First-principles data

* CaNi2SiAs (space group I4mm): r²SCAN incompressibility 109 GPa
* Ca2Ir2Al (space group C2/c): r²SCAN incompressibility 93 GPa
* CaZr2N3 (space group Immm): r²SCAN incompressibility 148 GPa
* Er2V2O7 (space group Fd-3m): r²SCAN+U incompressibility 219 GPa